First-principles data

Crystal	Space group	Functional	Result	measured
Al8SiO14	Pmc21	r²SCAN	refractive index na (E ∥ a) 1.641; refractive index for light polarized along the b axis 1.615; refractive index for light polarized along the c axis 1.615	-
HgCsBr3	No. 152	r2SCAN and r2SCAN+rVV10	ordinary refractive index 1.983; refractive index for light polarized along the c axis 2.030	-
BiY3O6	No. 36	r²SCAN	refractive index na (E ∥ a) 2.114; refractive index for light polarized along the b axis 2.184; refractive index for light polarized along the c axis 2.244	-
AlInS3	No. 36	r2SCAN and r2SCAN+rVV10	refractive index na (E ∥ a) 2.468; refractive index for light polarized along the b axis 2.226; refractive index for light polarized along the c axis 2.633	-
Al2SrO4	No. 178	r²SCAN	ordinary refractive index 1.663; refractive index for light polarized along the c axis 1.660	Al2SrO4 (P21): refractive index = 1.649 (at 589 nm, least principal value)
ScYSi4CN6	No. 186	r²SCAN	ordinary refractive index 2.395; refractive index for light polarized along the c axis 2.324	-
TiCdO3	No. 26	r²SCAN	refractive index na (E ∥ a) 2.504; refractive index for light polarized along the b axis 2.499; refractive index for light polarized along the c axis 2.465	-
Zn2Cd3TeSe4	No. 44	r²SCAN	refractive index na (E ∥ a) 2.610; refractive index for light polarized along the b axis 2.647; refractive index for light polarized along the c axis 2.598	-
In2TeSe2	No. 109	r²SCAN	ordinary refractive index 2.467; refractive index for light polarized along the c axis 2.387	-
Ti3Sc4O12	No. 1	r²SCAN	refractive index n for polarisation along θ = 27° from z, φ = 73° from x 2.276; refractive index n for polarisation along θ = 79° from z, φ = −39° from x 2.310; refractive index n for polarisation along θ = 65° from z, φ = −134° from x 2.357	-
BeCd3Te4	No. 121	r²SCAN	ordinary refractive index 2.738; refractive index for light polarized along the c axis 2.708	-
CaB2N2H10	No. 5	r2SCAN and r2SCAN+rVV10	refractive index n for polarisation along θ = 5° from z, φ = 180° from x 1.653; refractive index for light polarized along the b axis 1.680; refractive index n for polarisation along θ = 85° from z, φ = 0° from x 1.696	-
TaCu3Se3S	No. 160	r²SCAN	ordinary refractive index 2.537; refractive index for light polarized along the c axis 2.516	-
ordered MoSe0.5S1.5	No. 156	r2SCAN and r2SCAN+rVV10	ordinary refractive index 3.891; refractive index for light polarized along the c axis 2.462	-
Nd2(C3H2O6)3·6H2O	No. 155	r2SCAN and r2SCAN+rVV10	ordinary refractive index 1.550; refractive index for light polarized along the c axis 1.518	-
ordered Cd0.5Zn0.5Te	No. 160	r²SCAN	ordinary refractive index 2.778; refractive index for light polarized along the c axis 2.792	-
BaAg2SnSeS3	P1	r2SCAN and r2SCAN+rVV10	refractive index n for polarisation along θ = 88° from z, φ = 47° from x 2.388; refractive index n for polarisation along θ = 51° from z, φ = −44° from x 2.554; refractive index n for polarisation along θ = 39° from z, φ = 139° from x 2.637	-
MgBa2SbAs	No. 36	r2SCAN and r2SCAN+rVV10	refractive index na (E ∥ a) 2.952; refractive index for light polarized along the b axis 2.861; refractive index for light polarized along the c axis 2.896	-